Calculated properties

Within r2SCAN+U, LiFeAs2O7 (space group C2) is found to have a volume of the conventional unit cell of 257.2 Å³, a number of formula units Z of 2 and a volume per atom of 11.69 Å³. PtRu2NiGe4 (space group Pm) was studied in r2SCAN, where its volume of the conventional unit cell (Z = 1) equals 119.2 Å³. Co4 Fe5 Ni1 (space group P4/mmm) was studied in PBEsol, where its volume of the conventional unit cell equals 109.8 Å³ and its number of formula units Z equals 1. Ca1 Sn1 Zn1 (space group F-43m) was studied in PBEsol, where its volume of the conventional unit cell equals 287.2 Å³ and its number of formula units Z equals 4. Within r2SCAN, Ga3 In2 La3 O12 (space group Ia-3d) is found to have a volume of the conventional unit cell (Z = 8) of 2179 Å³. Within r2SCAN+rVV10, Ca3 Li4 N6 V2 (space group C2/m) is found to have a volume of the conventional unit cell of 349.5 Å³ and a number of formula units Z of 2. Ca2 O5 Tl2 (space group Cmcm) was studied in r2SCAN, where its volume of the conventional unit cell equals 504.4 Å³ and its number of atoms in the cell equals 36. RbAuSe2 (space group C2/c) was studied in HSEsol, where its volume of the conventional unit cell equals 508.3 Å³ and its number of formula units Z equals 4. Cd2 Mg2 Se5 Zn1 (space group Imm2) was studied in PBEsol, where its volume of the conventional unit cell equals 523.2 Å³ and its number of atoms in the cell equals 20. Within PBE, TiSi3O8 (space group C2) is found to have a volume of the conventional unit cell of 421.7 Å³ and a number of formula units Z of 2. AlSiCN (space group Pmn21) was studied in r2SCAN, where its volume of the conventional unit cell (Z = 2) equals 83.04 Å³. Within PBEsol, MoPdSi (space group F-43m) is found to have a volume of the conventional unit cell (12 atoms) of 200.7 Å³ and a volume per atom of 16.73 Å³. Pb3O4 (space group P42/mbc) was studied in r2SCAN, where its volume of the conventional unit cell (28 atoms) equals 527.2 Å³. Within r2SCAN+rVV10, Cl12 N1 Sc6 Y1 (space group R-3) is found to have a volume of the conventional unit cell (hexagonal axes) of 1279 Å³ and a number of atoms in the cell of 60. Within r2SCAN, Sr2YSnN3 (space group P21/m) is found to have a volume of the conventional unit cell (14 atoms) of 267.4 Å³. Na1 Te1 (space group I4/mcm) was studied in r2SCAN, where its volume of the conventional unit cell (32 atoms) equals 937.6 Å³. Pb12S10TeSe (space group C2/m) was studied in r2SCAN, where its volume of the conventional unit cell (48 atoms) equals 1326 Å³. Within PBEsol, Ni3 Se4 Sn1 (space group Amm2) (remark: doubtful: it relaxed to a cell whose proportions differ from the given one's by over 8%) is found to have a volume of the conventional unit cell (Z = 2) of 322.8 Å³. Within r2SCAN, Ti3AlN (space group Cmcm) is found to have a volume of the conventional unit cell (20 atoms) of 276.4 Å³. B1 Ga2 In2 N1 P4 (space group Cm) was studied in PBEsol, where its volume of the conventional unit cell (Z = 2) equals 360.0 Å³. Within PBEsol, In1 O3 Sc1 (space group P6_3/mmc) is found to have a volume of the conventional unit cell of 128.1 Å³ and a number of formula units Z of 2. Al1 Nb1 Ru2 (space group Fm-3m) was studied in RPBE, where its volume of the conventional unit cell (Z = 4) equals 240.0 Å³ and its volume per atom equals 15.00 Å³. Ba2 O8 Pt3 Zr2 (space group I4/mmm) was studied in PBEsol, where its volume of the conventional unit cell equals 451.1 Å³ and its number of atoms in the cell equals 30. Within r2SCANh, O10 Sn3 Sr4 (space group Cmce) is found to have a volume of the conventional unit cell of 1006 Å³ and a number of atoms in the cell of 68.